DFT results

According to r²SCAN, Zr2I3Br in Pmn21 has a conventional cell volume of 391.3 Å³, a number of formula units Z of 2 and a volume per atom of 32.61 Å³.
According to r²SCAN, antiperovskite Sr3GeO in Pnma has a conventional cell volume (Z = 4) of 515.8 Å³.
According to PBE, SiO2 in P6222 has a cell volume of 125.8 Å³, a number of formula units Z of 3 and a volume per atom of 13.98 Å³.
At the PW91 level, RuNiGeSi in P21 shows a unit-cell volume (8 atoms) of 104.9 Å³.
According to r²SCAN, ZnSiP2 in Pna21 has a unit-cell volume (Z = 4) of 303.2 Å³ and a volume per atom of 18.95 Å³.
According to MACE-MPA-0 (machine-learned potential), Mg4SSe3 in Cm has a unit-cell volume of 418.9 Å³ and a number of formula units Z of 2.
At the SG4 level, ordered Zr0.75Ti1.25N in Imm2 shows a volume of the unit cell (24 atoms) of 322.4 Å³.
At the LDA level, W4CuAgAl6 in C2/m shows a unit-cell volume (24 atoms) of 347.0 Å³ and a volume per atom of 14.46 Å³.
At the WC level, Ni2CoAl3 in P4/mmm shows a cell volume of 69.94 Å³ and a number of formula units Z of 1.
According to PBEsol, HfZrS4 in Pmmn has a volume of the unit cell (12 atoms) of 238.1 Å³ and a volume per atom of 19.84 Å³.
At the PBEsol level, TiWMo2Si8 in Pmmm shows a volume of the unit cell (Z = 1) of 161.0 Å³ and a volume per atom of 13.42 Å³.
According to LDA, PtC2O4 in P21/c has a unit cell volume of 163.1 Å³ and a number of formula units Z of 2.